DFT results

[PBEsol+DMFT at 600 K with a fixed double counting, paramagnetic] Pd2 V1 (space group Immm), double counting: fixed, bands: pbesol, kelvin: 600: band gap of the paramagnetic state from DMFT = 0.0 eV, mass enhancement m*/m from DFT+DMFT = 1.50, DMFT-calculated electronic heat capacity coefficient per f.u. = 8.9 mJ/(mol K²), maximum persistent local magnetic moment along one axis in the paramagnetic state (DMFT) = 0.70 μB, maximum root-mean-square z component of the instantaneous local moment in DMFT = 2.10 μB
[PBEsol+DMFT at 600 K with a fixed double counting, paramagnetic] Fe1 H1 La1 Si1 (space group P4/nmm), double counting: fixed, bands: pbesol, kelvin: 600: band gap of the paramagnetic state from DMFT = 0.0 eV, mass enhancement m*/m from DFT+DMFT = 2.00, DMFT-calculated electronic heat capacity coefficient per f.u. = 16.2 mJ/(mol K²), maximum persistent local magnetic moment along one axis in the paramagnetic state (DMFT) = 1.00 μB, maximum root-mean-square z component of the instantaneous local moment in DMFT = 1.98 μB; vs measured: Fe1 H1 La1 Si1 (ZrCuSiAs type, P4/nmm): band gap = 0 eV (a metal, no gap)
[r2SCAN+DMFT at 600 K with a fixed double counting, paramagnetic] H6 Ir1 Mn2 (space group R-3m), double counting: fixed, bands: r2scan, kelvin: 600: band gap of the paramagnetic state from DMFT = 0.0 eV, maximum persistent local magnetic moment along one axis in the paramagnetic state (DMFT) = 4.04 μB, maximum root-mean-square z component of the instantaneous local moment in DMFT = 4.11 μB
[PBEsol+DMFT at 600 K with a fixed double counting, paramagnetic] Fe3 Ir5 (space group Cmmm): band gap of the paramagnetic state from DMFT = 0.0 eV, maximum root-mean-square z component of the instantaneous local moment in DMFT = 2.49 μB, DMFT local moment m_loc on long timescales = 2.01 μB